AgNaS$_3$Zr [P2$_1$/m]; r2SCAN meta-GGA; energy above the ground-state hull 21 meV atom⁻¹; energy of cohesion 4.40 eV/atom; density 4.01 g/cm^3
AlGe$_4$Sr$_2$Zn$_3$ [P$\bar{4}$m2]; r2SCAN meta-GGA; spectral position of the reflectivity minimum 700 nm; reflectance at the local minimum of the reflection spectrum 47 %
YSc2S3 [Immm]; r2SCAN meta-GGA; electron occupation of the 4d subshell per yttrium atom 2.3; electron occupation of the 3d subshell per scandium atom 2.0; occupied Sc 3d band centre relative to E$_F$ -3.46 eV; electron occupation of the 3p subshell per sulfur atom 4.7; occupied S 3p band centre relative to E$_F$ -5.62 eV
AlSb(111)A [F$\bar{4}$3m]/InP(111)B [F$\bar{4}$3m] heterointerface, coincidence cell 4; HSE06 hybrid DFT (remark: not checked against measurements); valence band discontinuity ΔE$_v$ (positive if higher in the film) 0.85 eV; conduction band discontinuity ΔE$_c$ (positive if higher in the film) 1.02 eV
InNTi$_4$ [Cmcm]; r2SCAN meta-GGA; density 5.81 g/cm^3
SrNi4Sn2 [I4/mcm], partner: MgO(001), face: (1 0 1); r2SCAN meta-GGA; work of adhesion to the (001) face of MgO calculated with the r²SCAN meta-GGA 0.54 J m-2
CaFeGaO$_4$ [Cmcm]; r²SCAN+U; Ca phonon band center 234 1/cm; Fe phonon band center 264 1/cm; Ga phonon band center 238 1/cm; O phonon band center 437 1/cm
Ag$_2$F$_8$RbTi [P$\bar{1}$]; r2SCAN meta-GGA; energy above the ground-state hull 70 meV atom⁻¹; energy of cohesion 4.08 eV/atom; density 4.23 g/cm^3
monoclinic BiMnO$_3$ [C2/c]; BEEF-vdW; Mn spin magnetic moment m$_s$ 3.67 μB [experimental value: BiMnO3 (monoclinic perovskite, C2): ordered moment = 3.2 μB (for Mn, 20 K, neutron powder diffraction)]
CuIn$_2$Sn$_2$ [Fmm2]; r2SCAN meta-GGA (remark: doubtful: it relaxed to a cell whose proportions differ from the given one's by over 8%); N(E) within ~0.4 eV of E$_F$ 0.440 states/eV per atom; Γ-point frequency of the computational cell's topmost phonon branch 141.4 1/cm
CaGaP [Pnma]; r2SCAN meta-GGA; ε$_1$ at 633 nm 17; Im(ε) at 633 nm 6.1
NOTa [C2/m], +2.4% equibiaxial strain in (100); DFT (PBEsol); lowest zone-centre optic mode frequency (negative when imaginary) 57.36 1/cm; mean electronic dielectric constant ε$_∞$ 7.585; zero-frequency electronic refractive index (directional average) 2.754
AuMgZn [P6$_3$/mmc]; r2SCAN meta-GGA; orbital-resolved DOS at E$_F$ for Au 5d (eV⁻¹ per Au atom) 0.043; orbital-resolved DOS at E$_F$ for Zn 3d (eV⁻¹ per Zn atom) 0.005
Al$_2$BaCu$_2$Ga [Cmcm]; r2SCAN meta-GGA; ε$_1$ at 633 nm 2.0; Im(ε) at 633 nm 28
Ca$_3$Cu$_6$Ga$_2$ [Im$\bar{3}$m]; r2SCAN meta-GGA; E$_{form}$ -0.21 eV/atom
MgZnSeS [P1], -2.4% biaxial strain in the (001) plane; r2SCAN meta-GGA; lowest zone-centre optic mode frequency (negative when imaginary) 55.15 1/cm; mean electronic dielectric constant ε$_∞$ 5.197; zero-frequency electronic refractive index (directional average) 2.280